{"formula": "CdCuTeF", "sg": "P4/nmm", "xc": "DFT (PBEsol)", "cell volume [Å³]": 141.5, "number of atoms in the cell": 8}
{"formula": "ThIrSn", "sg": "P4/nmm", "xc": "DFT (r2SCAN)", "cell volume (Z = 2) [Å³]": 146.8, "volume per atom [Å³]": 24.47}
{"formula": "YSb2", "sg": "P4/nmm", "xc": "DFT (PBEsol)", "cell volume [Å³]": 159.7, "number of atoms in the cell": 6}
{"formula": "Ni3 Pt3 Ti2", "sg": "#47", "xc": "MACE-MPA-0 (machine-learned potential)", "cell volume [Å³]": 109.1, "number of atoms in the cell": 8, "volume per atom [Å³]": 13.63}
{"formula": "Nb3 S12 V1", "sg": "#1", "xc": "rev-vdW-DF2", "cell volume [Å³]": 298.1, "number of formula units Z": 1}
{"formula": "Fe2 In1 Si1", "sg": "#123", "xc": "MACE-MPA-0 (machine-learned potential)", "cell volume [Å³]": 54.26, "number of formula units Z": 1, "volume per atom [Å³]": 13.56}
{"formula": "Ba1 O4 Sr1 Ti1", "sg": "#107", "xc": "rigid-ion Morse (force field)", "cell volume (14 atoms) [Å³]": 204.5}
{"formula": "Mn3 Pd7", "sg": "#12", "xc": "DFT (PBEsol)", "remark": "not the ground state", "cell volume [Å³]": 286.9, "number of atoms in the cell": 20}